Task: estimate the DFT (PBEsol) result for Co3Ge2 in P4/mmm (remark: another spin order may be lower).
Answer: net moment per formula unit 2.92 μB

Q: What does DFT (PBEsol) give for CuAu-I-type PtMn?
A: The net moment per formula unit is 0.00 μB.

Task: estimate the r²SCAN+rVV10 result for C12H16Br2N4NiO4 in P21/c, no. 14.
Answer: net moment per formula unit 2.00 μB

Task: estimate the DFT (PBE) result for Mn3Rh4Si3 in Cmc21, no. 36.
Answer: net moment per formula unit 0.00 μB

Q: What does DFT (r2SCAN) give for Rh3CoGa4 in P4/mmm, no. 123?
A: The net moment per formula unit is 1.04 μB.

Task: estimate the DFT (PBEsol) result for Hf2ZrTcO in P4/mmm, no. 123.
Answer: net moment per formula unit 0.00 μB

Task: estimate the DFT (r2SCAN) result for B2 iron monoaluminide (remark: other calculations of this phase find no net moment).
Answer: net moment per formula unit 0.79 μB

Task: estimate the PBE+U result for BeCu3O4 in P3m1, no. 156.
Answer: net moment per formula unit 0.00 μB

Q: What does revPBE give for IrCo2 in Immm, no. 71?
A: The net moment per formula unit is 0.00 μB.

Q: What does r²SCAN+rVV10 give for Nd3Pt2 in R-3, no. 148 (remark: 4f moments left out)?
A: The net moment per formula unit is 0.00 μB.

Task: estimate the DFT (r2SCAN) result for ZnB2S4 in I-4, no. 82.
Answer: net moment per formula unit 0.00 μB

Task: estimate the DFT (PBE) result for caesium tetrachlorocadmate in Fd-3m, no. 227.
Answer: net moment per formula unit 0.00 μB

Q: What does DFT (r2SCAN) give for Pd3Ge2O5 in P2/c, no. 13 (remark: the magnetic order is undecided)?
A: The net moment per formula unit is 0.79 μB.

Task: estimate the DFT (r2SCAN) result for CsBaSb in F-43m, no. 216.
Answer: net moment per formula unit 0.00 μB

Task: estimate the DFT (r2SCAN) result for 1T-tantalum disulphide.
Answer: net moment per formula unit 0.00 μB

Task: estimate the DFT (r2SCAN) result for SrNi5Ga3 in Cmcm, no. 63.
Answer: net moment per formula unit 0.00 μB